r2SCAN meta-GGA predicts that Mg3Au2Zn3 in Cmcm has a V/N of 17.4 Å^3/atom.
r²SCAN+U gives NiCoAsO6 in P-31c a V/N of 9.4 Å^3/atom.
r2SCAN meta-GGA gives ordered NiGe0.5Si0.5 in Pmn21, orthorhombic a V/N of 12.6 Å^3/atom.
r2SCAN meta-GGA gives Cu2PbTe3 in Cm, monoclinic a V/N of 29.8 Å^3/atom.
r²SCAN+rVV10 gives Mn3AsPo2 in I4/mmm, tetragonal a V/N of 28.1 Å^3/atom.
MACE-MPA-0 (machine-learned potential) predicts that MoNi in Pmma has a V/N of 13.1 Å^3/atom.
HSE06 hybrid DFT predicts that InAl3P2SbAs in Cm, monoclinic (under biaxial strain of -2% in the (100) plane) has a V/N of 23.6 Å^3/atom.
r²SCAN+U gives Ni2Fe3P6TeO24 in R3, rhombohedral a V/N of 12.1 Å^3/atom.
r2SCAN meta-GGA predicts that WMnFeAl in F-43m has a V/N of 12.3 Å^3/atom.
DFT (PBEsol) gives PbSi3 in P-4m2, tetragonal a V/N of 24.1 Å^3/atom.
r2SCAN meta-GGA gives MnRh5Pd2 in I4/mmm, tetragonal a V/N of 14.0 Å^3/atom.
DFT (PBEsol) gives SrAg2Ga in R-3m, rhombohedral (-1.6% [1-100] uniaxial strain) a V/N of 23.5 Å^3/atom.
r2SCAN meta-GGA gives TaNiGa in P-62m (-1% biaxial strain in the (0001) plane) a V/N of 14.0 Å^3/atom.
HISS predicts that Ni2AgIn4 in R-3m, rhombohedral has a V/N of 19.8 Å^3/atom.
r2SCAN meta-GGA gives Sr3Al2As3P in C2, monoclinic (+1.2% [100] uniaxial strain) a V/N of 26.6 Å^3/atom.
HSE06+D3 gives FeGaI6 in Cm (at 0.5 GPa) a V/N of 43.1 Å^3/atom.